First-principles data

Task: estimate the r²SCAN result for dipotassium oxide (K2O) in P42/mnm, tetragonal.
Answer: calculated density 2.03 g cm⁻³, decomposition energy (negative if stable) 73 meV per atom and atomization energy per atom 2.61 eV/atom
Experiment gives K2O (CaF2 type, Fm-3m) a density of 2.32 g/cm³. Experiment gives K2O (antifluorite, Fm-3m) a cohesive energy of 189.2 kcal/mol, or 2.735 eV per atom.

Task: estimate the r2SCAN+rVV10 result for Ag3InTiSe4 in P-43m (remark: elastically unstable).
Answer: calculated density 5.35 g cm⁻³